Calculations on intermetallic La8RhAl2 (Immm, No. 71) with r2SCAN yield a σ_abs/V for a small spherical nanoparticle in water at λ = 400–700 nm of 15 μm²/μm³ and a σ_abs/V for a small spherical nanoparticle in water at λ = 700–1350 nm of 3.9 μm²/μm³.
Calculations on the calcium copper aluminum silicide Ca2Cu4AlSi3 (P-4m2, No. 115) with r2SCAN yield a σ_abs/V for a small spherical nanoparticle in water at λ = 400–700 nm of 24 μm²/μm³ and a σ_abs/V for a small spherical nanoparticle in water at λ = 700–1350 nm of 6.6 μm²/μm³.